Simulation summary

In experiments on unstrained Co2B (I4/mcm), the Sommerfeld coefficient is 13.401 mJ/(mol K²). According to PBEsol+DMFT, Co2B [I4/mcm] (+1.6% biaxial strain in the (001) plane, other dimensions held) has an electronic heat capacity coefficient γ of 36.00 mJ/(mol K²). At the PBEsol+DMFT level, Ba2HfNbO6 [Fm-3m] (+3% biaxial strain in the (111) plane) shows an electronic heat capacity coefficient γ of 13.33 mJ/(mol K²).